Computed values

Calculations on a Sb-on-Se antisite in Ag3 Sb1 Se4 (space group Pmn21) (Wyckoff position 4b at (0.25, 0.62, 0.5)) with r2SCAN+rVV10 with HSE06 band edges yield a (−/+) charge transition level above the VBM of 0.36 eV and a (−/+) charge transition level below the CBM of 0.51 eV.
Calculations on Al4 Cu1 (space group I4/m) with r2SCAN yield a lightness (L*) of 90, an a* of 0.00, a b* (CIELAB color) of -4 and a CIELAB chroma of 4.
With r2SCAN shifted to the HSE06 gap, we obtain for Cd1 Na2 O6 Si2 (space group Pmn21) a refractive index n along [100] at λ = 589 nm of 1.64, a b-axis refractive index at 589 nm of 1.65 and a refractive index n_c at 589 nm of 1.65.
With r2SCAN, harmonic, we obtain for O8 P2 Pb3 (space group C2/c) a r2SCAN frequency of the lowest optical mode at Γ (negative values denote imaginary frequencies) of 33 cm-1, a maximum Γ-point phonon frequency ω_max (r²SCAN, no non-analytic term correction) of 1053 cm-1, a softest cell-doubling zone-boundary phonon in r2SCAN (imaginary frequencies given as negative) of 16 cm-1, a wavenumber of the largest imaginary mode at the r²SCAN level (written as negative, 0 if absent) of 0 cm-1, an ω_max (r2SCAN) of 1100 cm-1 and a mean phonon wavenumber at the r²SCAN level of 395 cm-1.